We ran SevenNet-l3i5 (machine-learned potential) on a neutral Co-on-Fe antisite (next to 8 Fe) in Fe6CoNi (space group R-3m) (32-atom cell, from the pure elements) and found that its formation energy is -0.11 eV.
We ran r2SCAN on a neutral O vacancy in Cu3GeO2(PO4)2 (space group P21/m) (site 4f at 0.11 0.07 0.83, O-rich) and found that its formation energy is 3.25 eV.